At the PBE+U level, SnNi3Cs2F12 [R-3m, No. 166] (remark: another spin order may be lower) shows a net magnetic moment of 2.00 μB/formula unit. At the r²SCAN+rVV10 level, TiI2F2 [I4/mmm, No. 139] shows a magnetic moment of 0.00 μB per formula unit. According to DFT (r2SCAN), Cu2ZnSnS4 [I-42m] has a net moment per formula unit of 0.00 μB. At the DFT (r2SCAN) level, Rb2BeCo2S4 [P42/nnm] shows a net moment of 0.00 μB/formula unit. At the BLYP level, Mo3Mn2O8 [P63mc, No. 186] shows a total magnetic moment of 0.00 μB/formula unit. At the DFT-PBEsol level, PuIn [P4/mmm] (remark: other calculations of this phase find no net moment) shows a total magnetic moment per formula unit of 5.65 μB. According to DFT (r2SCAN), SiAs2S5 [C2, No. 5] has a magnetic moment of 0.00 μB per formula unit. According to DFT (LDA), W2NbVTe8 [Imm2] (remark: another spin order may be lower) has a total spin moment of 1.46 μB/formula unit.